When CrP3O9 (chromium metaphosphate) in P-6c2, No. 188 is calculated with r²SCAN+U, the average net Bader charge per Cr atom is 2.05 e, the average net Bader charge per P atom is 3.90 e and the average net Bader charge per O atom is -1.53 e.
When Ti2CrAu in P4/mmm, No. 123 is calculated with r2SCAN, the wavelength at the reflectance minimum is 620 nm and the reflectance R(λ_dip) is 50 %.
We ran r2SCAN on ZrRhZn2 in Pmmn, No. 59 (remark: metallic, and in good metals electrons carry most of the heat) and found that its Pugh's ratio B/G is 2.67, its longitudinal sound velocity is 4.95 km/s, its transverse sound velocity is 2.47 km/s, its average elastic wave velocity vm is 2.77 km/s, its Debye temp. is 330 K and its minimum lattice thermal conductivity κ_min is 0.88 W/mK.
When FeRh4AgGa2 in P4/mmm is calculated with r2SCAN, the unscreened Drude plasma frequency ħω_p is 4.53 eV, the lowest principal unscreened plasma frequency is 4.35 eV, the lowest-energy plasmon is 16.95 eV, the plasmonic quality factor −ε1/ε2 at 633 nm is 0.01, the opaque-surface solar absorptance α_sol is 42 % and the visible light transmission (VLT) through a 10 nm film is 18 %.
When La6TeO12 in R-3, No. 148 is calculated with r2SCAN, the shear modulus G is 54.4 GPa, the Young's modulus is 143 GPa, the Poisson's ratio is 0.32, the crystallographic density Dx is 6.23 g/cm³, the incompressibility K is 129 GPa and the universal anisotropy index A^U is 0.07.
We ran r²SCAN+rVV10 on NaCu2AuCl8 in P2/m, No. 10 and found that its conduction-band effective mass is 15.00 m0.
When Cs4PaO2(CO3)3 in C2/c is calculated with r2SCAN, the formation energy per atom is -2.13 eV per atom.
We ran r2SCAN on Y2Pt3ZnSi4 in P-4m2, No. 115 and found that its N_4d(EF) of Y in states/(eV·Y atom) is 0.42, its N_5d(EF) of Pt in states/(eV·Pt atom) is 0.15, its N_3d(EF) of Zn in states/(eV·Zn atom) is 0.013 and its N_3p(EF) of Si in states/(eV·Si atom) is 0.23.
When ZnGa2Te2Se2 in P1 is calculated with r²SCAN+rVV10 shifted to the HSE06 gap, the refractive index at 589 nm in a direction 41° from the b axis is 3.11, the 589 nm refractive index along an indicatrix axis inclined at 3° to a is 3.12 and the index of refraction at 589 nm for light polarized 29° from the c-axis is 3.35.
When V4FePt5 in P4/mmm, No. 123 is calculated with r2SCAN, the N_3d(EF) of V in states/(eV·V atom) is 0.93, the N_3d(EF) of Fe in states/(eV·Fe atom) is 0.54 and the N_5d(EF) of Pt in states/(eV·Pt atom) is 0.18.
When Cr6AlGe in Pm-3, No. 200 is calculated with r2SCAN (remark: metallic, and in good metals electrons carry most of the heat), the Pugh's ratio B/G is 0.87, the longitudinal sound velocity is 5.84 km/s, the transverse sound velocity is 3.93 km/s, the average elastic wave velocity vm is 4.29 km/s, the Debye temp. is 542 K and the minimum lattice thermal conductivity κ_min is 1.4 W/mK.
We ran r2SCAN on Zr5Ru6Sb in Immm and found that its Re(ε) at 633 nm is 13 and its imaginary part of the dielectric function at 633 nm is 22.
We ran r2SCAN on HfMnRu2 in Fm-3m, No. 225 and found that its magnetization M is 0.00 μ_B/atom.
When Rh4IrCu in C2/m, No. 12 is calculated with r2SCAN, the magnetization M is 0.03 μ_B/atom.
We ran PBEsol on CsYS2 in R-3m, No. 166 and found that its calculated smallest direct gap is 2.518 eV.
When SrMgAu in Pnma, No. 62 is calculated with r2SCAN (remark: metallic, and in good metals electrons carry most of the heat), the Pugh's ratio B/G is 2.51, the longitudinal sound velocity is 3.22 km/s, the transverse sound velocity is 1.64 km/s, the average elastic wave velocity vm is 1.84 km/s, the Debye temp. is 184 K and the minimum lattice thermal conductivity κ_min is 0.41 W/mK.
When In substituting for Ir in FeIr3 in Pm-3m (1 in 24) is calculated with PBEsol+DMFT, the maximum PM-phase persistent d-shell moment is 1.291 μB and the largest instantaneous d-electron local moment is 2.232 μB.
We ran r²SCAN+rVV10 on AlVSeS3 in P-1, No. 2 and found that its atomic volume is 21.9 Å3/atom.
We ran r²SCAN+U on Ba3Fe2TiO9 in P63mc, No. 186 (at 300 kelvin) and found that its lattice thermal conductivity κL in the a direction is 3.1 W/mK, its phonon thermal conductivity along b is 3.1 W/mK and its κ_lat (c axis) is 3.7 W/mK.
When holes in Cu2CdSnTe3Se in Cm, No. 8 is calculated with HSE06+SOC, the maximum power factor per unit relaxation time (PF/τ) at 300 K is 5.1 ×10¹⁰ W/(m K² s), the maximum power factor per unit relaxation time (PF/τ) at 600 K is 17 ×10¹⁰ W/(m K² s) and the maximum power factor per unit relaxation time (PF/τ) at 900 K is 36 ×10¹⁰ W/(m K² s).
We ran r²SCAN+rVV10 on BaCeAgTe2Se in Cmcm, No. 63 and found that its atomic volume is 31.5 Å3/atom.
When inverse spinel nickel ferrite(001) surface in Imma, No. 74 is calculated with r²SCAN+U (remark: may be polar), the surface energy γ is 1.55 J/m².
We ran r2SCAN on Ni5S8 in F-43m and found that its g(EF) is 0.41 per eV per atom.
When CrRhIr6 in P4/mmm, No. 123 is calculated with r2SCAN, the NN Cr–Ir separation is 2.69 Å, the smallest iridium–iridium separation d_min is 2.69 Å and the NN Rh–Ir separation is 2.70 Å.
When Ag2As2O7 in C2/m, No. 12 is calculated with HSE06, the largest sphere-integrated Ag moment magnitude is 0.53 μB.
We ran r2SCAN on ZrPd4Sb in Cmmm, No. 65 and found that its ε2^inter(3 eV) is 16 and its ε2^inter(5 eV) is 8.7.
When Fe5Pt4Ni in P4/mmm is calculated with r2SCAN, the c13 is 162.2 GPa, the c33 is 310.1 GPa, the c44 is 100.8 GPa, the maximum site-projected spin moment is 3.263 μB, the Poisson's ratio (Hill) is 0.322 and the aggregate compressional wave velocity VP is 4.889 km/s.
When AuAl in P63/mcm, No. 193 is calculated with HSE06, the calculated E_gap is 0.00 eV. Experiment gives AuAl (phase not stated) a band gap of 0 eV (metallic, no gap).
When Pd8SbP2 in C2/m is calculated with v2-sregTM, the D(E) averaged from about 0.4 eV below to about 0.4 eV above EF is 0.388 states/eV per atom.
We ran r²SCAN+rVV10 with HSE06 band edges on MgBr2 on SbI3 (remark: this method failed a lab check: barrier for holes) and found that its valence band discontinuity ΔEv (positive if higher in SbI3) is 1.60 eV.
We ran r2SCAN on Bi2OS2 in Cmc21, No. 36 and found that its refractive index for polarisation parallel to the a-axis is 3.369, its n (E ∥ b) is 3.151 and its refractive index for light polarized along the c axis is 2.925.
We ran r²SCAN+rVV10 on an aluminum(110) (Fm-3m)/LaPb3(110) (Pm-3m) junction and found that its W_sep is 1.53 J/m², its minimum interfacial distance is 2.81 Å and its interfacial contact potential is 0.97 eV.